Computed values

| formula | symmetry | theory | peak center of the strongest Raman line [1/cm] | % of total integrated Raman intensity in the dominant peak | Raman scattering efficiency of the most intense mode [×10⁻⁹ per cm per sr] | Raman efficiency (total) [×10⁻⁹ per cm per sr] | average high-frequency dielectric constant ε∞ |
|---|---|---|---|---|---|---|---|
| Bi2O3 | P-421c, No. 114 | r2SCAN meta-GGA | 316 | 25 | 980 | 3800 | 5.71 |